## LaBi3Se6 in P21/m
r2SCAN shifted to the HSE06 gap with spin–orbit coupling results
refractive index n (λ → ∞): 3.65
electronic part of the relative permittivity (εel): 13.3
real refractive index (589 nm): 4.35
optical birefringence (λ → ∞): 0.142
optical anisotropy Δn (589 nm): 0.446
absorption threshold for vertical transitions at α = 1 μm⁻¹: 1.07 eV

## Ca3MgPt8 in R3m
r2SCAN meta-GGA results
shear modulus G: 63.8 GPa
E: 168 GPa
Poisson's ratio: 0.32
crystallographic density Dx: 12.9 g/cm³
bulk modulus of elasticity: 154 GPa
AU: 0.27

## Ca2Rh5B4 in Fmmm
r2SCAN meta-GGA results
resistivity ρa at T = 300 K: 45 μΩ cm
b-axis resistivity at 300 K: 45 μΩ cm
resistivity ρc at T = 300 K: 42 μΩ cm

## Ba3HfTa4O15 in Pc
r2SCAN meta-GGA results
average QTAIM atomic volume of Ba: 22.6 Å3
average QTAIM atomic volume of Hf: 10.0 Å3
average QTAIM atomic volume of Ta: 9.0 Å3
average QTAIM atomic volume of O: 14.0 Å3

## La2Ru3Si5 in P4/mnc
r2SCAN meta-GGA results
density of states at the Fermi level: 0.40 per eV per atom

## VO2 in Pnma
r2SCAN+U results
effective mass of holes in the c direction: 1.3 m0
effective mass of holes in the b direction: 1.6 m0
effective mass of holes in the a direction: 4.5 m0

## PtSi2 in Pnnm
r2SCAN meta-GGA results
plasma frequency: 4.01 eV
Fermi velocity vF (rms): 5.44 ×10⁵ m/s
ρλ: 18.3 ×10⁻¹⁶ Ω m²
minimum plasma frequency: 3.39 eV
largest principal value of ωp: 4.98 eV
ρλ product along the best axis: 12.7 ×10⁻¹⁶ Ω m²

## La4Zn3Sn in R-3m
r2SCAN meta-GGA results
main component Vzz of the EFG tensor at Sn: 2.77 ×10²¹ V/m²
asymmetry parameter of the electric field gradient at Sn: 0.00

## BaCa2MgAu4 in R-3m
r2SCAN meta-GGA results
450 nm reflectance: 50 %
550 nm reflectance: 58 %
633 nm reflectance: 64 %
650 nm reflectance: 64 %

## HfTaNb4B8 in C2/m, +2.25% (001) biaxial strain, out-of-plane dimension fixed
r2SCAN meta-GGA results
density of states within about 0.4 eV of the Fermi energy: 0.253 states/eV per atom
total energy per atom referenced to zero strain: 22.49 meV/atom
mean biaxial stress (tension positive): 14.47 GPa

## Cu2CdSiSe4 in I-42m, n-type carriers
HSE06 with spin–orbit coupling results
peak thermoelectric power factor per relaxation time at 300 K: 1.5 ×10¹⁰ W/(m K² s)
peak thermoelectric power factor per relaxation time at 600 K: 4.0 ×10¹⁰ W/(m K² s)
peak thermoelectric power factor per relaxation time at 900 K: 9.8 ×10¹⁰ W/(m K² s)

## Cd2Zn2SSe3 in Amm2, tellurium substituting for selenium (Te_Se) (site 2 of 2), 1/12 substitution
r2SCAN meta-GGA results
substitution energy E_sub: 0.65 eV

## Mg2ZnO3, (001) slab, ≈13-Å-thick layer, film plane {100} in the underlying cubic frame, outermost Zn exchanged for Cu
GGA-PBEsol results
density of states within about 0.2 eV of the Fermi energy: 0.430 states/eV per atom

## MgCo in Fd-3m, neutral antisite cobalt on the magnesium sublattice (Co_Mg), cobalt-rich, 24 atoms/cell
PET-OMat-S (machine-learned potential) results
formation energy E_f: 0.64 eV

## SrZn2GaSn in I4mm
r2SCAN meta-GGA results
interband ε2 at 0.5 eV: 25
interband ε2 at 0.75 eV: 20
interband ε2 at 1 eV: 13
interband ε2 at 1.25 eV: 19
interband ε2 at 1.5 eV: 21
interband ε2 at 2 eV: 22

## stannite Cu2MnSnSe4
r2SCAN meta-GGA results
average self-force constant of Cu: 59 N/m
average self-force constant of Mn: 94 N/m
average self-force constant of Sn: 168 N/m
average self-force constant of Se: 123 N/m

## Ta5W4 in I4/mmm
r2SCAN+rVV10, for the best-conducting or the mean polarisation results
remark: above a zero of ε1 at 1.98 eV that is too damped to count
lowest plasmon energy ħω_p (highest-conductivity or averaged polarization): 23.96 eV

## PdAu5Zn8 in I-4
r2SCAN meta-GGA results
density of states at the Fermi level: 0.29 per eV per atom

## BaIn2Se4 in Fddd, missing selenium atom (V_Se), 32h position, fractional coordinates 0.0, 0.25, 0.66, optimal growth conditions for forming this defect
r2SCAN+rVV10 with HSE06 band edges results
remark: further charges may be stable
ΔHf (EF = E_VBM + Eg/2): 1.40 eV

## BaCu2Zn9 in I41/amd
anisotropic Eliashberg theory in r2SCAN results
superconducting transition temperature from anisotropic Eliashberg theory with the r2SCAN functional: 0.1 K

## Ba6SeTe3S2 in C2
DFT-LDA results
remark: doubtful: it includes the strain energy of another functional's geometry
formation enthalpy: -2.10 eV/atom

## BaPdSiGe2 in I4mm
GGA-PBEsol results
resistivity–mean free path product in the basal plane: 13.38 10⁻¹⁶ Ω m²
ρλ along the c-axis: 19.27 10⁻¹⁶ Ω m²
Poisson's ratio (Voigt–Reuss–Hill average): 0.275
polycrystalline longitudinal elastic wave velocity vl: 4.606 km s⁻¹
polycrystalline shear wave velocity: 2.565 km s⁻¹
Debye temperature derived from elastic moduli: 311.0 K

## MnCuAu6 in C2/m
r2SCAN meta-GGA results
worst-axis resistivity scaling figure of merit ρ0 × λ: 17.0 ×10⁻¹⁶ Ω m²

## Sc3Ru3Sn2Si in P-62m
r2SCAN meta-GGA results
average QTAIM atomic volume of Sc: 10.7 Å3
average QTAIM atomic volume of Ru: 21.1 Å3
average QTAIM atomic volume of Sn: 25.3 Å3
average QTAIM atomic volume of Si: 11.7 Å3

## Ba6N2Te3 in R-3c, at 300 K
r2SCAN+rVV10 results
phonon thermal conductivity in the a direction inside one 100 nm grain: 0.64 W m⁻¹ K⁻¹
lattice thermal conductivity along the b axis within a single 100 nm grain: 0.64 W m⁻¹ K⁻¹
lattice thermal conductivity along the c axis within a single 100 nm grain: 0.97 W m⁻¹ K⁻¹

## Sc3Ni2Al in Fd-3m
r2SCAN meta-GGA results
Sc 3d PDOS per atom integrated over occupied states: 1.9
band center ε_3d − EF of occupied Sc states: -1.39 eV
Ni 3d PDOS per atom integrated over occupied states: 8.8
band center ε_3d − EF of occupied Ni states: -2.03 eV
Al 3p PDOS per atom integrated over occupied states: 2.7
band center ε_3p − EF of occupied Al states: -2.85 eV

## TiMnCo4Pb2 in P4/nmm, lattice fixed to that of TiMnCo4Sn2
r2SCAN meta-GGA results
net magnetization: 0.89 μ_B/atom

## NaIn(CO3)2 in R-3
r2SCAN shifted to the HSE06 gap results
refractive index n (λ → ∞): 1.66
electronic part of the relative permittivity (εel): 2.75
real refractive index (589 nm): 1.68
optical birefringence (λ → ∞): 0.196
optical anisotropy Δn (589 nm): 0.207
Abbe number: 55

## KScW2O8 in C2/c
r2SCAN meta-GGA results
m* of holes at 8° from the normal to (100): 2.6 m0
effective mass of holes in the b direction: 3.0 m0
effective mass of holes at 8° to the c-axis: 8.2 m0

## LaPdPtSb2 in P4/nmm
r2SCAN meta-GGA results
Fermi-level DOS including spin-orbit effects: 0.28 per eV per atom

## FrVOCl4 in C2
r2SCAN+U+rVV10 shifted to the HSE06 gap results
calculated energy difference ΔE (absorption onset minus band gap): 0.13 eV
absorption threshold for vertical transitions at α = 10 μm⁻¹: 3.11 eV
direct absorption coefficient at 589 nm: 0.00 per μm
η_max of an ideal 0.5 μm thick solar cell (direct transitions only): 8.7 %

## LaY3O6 in Ia-3, (110) surface, ending in O over YO, O and 2 La, from the bulk band edges
r2SCAN meta-GGA results
CBM depth below vacuum: 0.05 eV